With HSE06, we obtain for RbSnAs (space group #160) a theoretical band-gap energy of 0.9 eV.
Calculations on a (10-10)-oriented LiYCu2P2 surface (space group #164) (3.4 Å film) with HISS (remark: doubtful) yield a theoretical band-gap energy of 0.3 eV.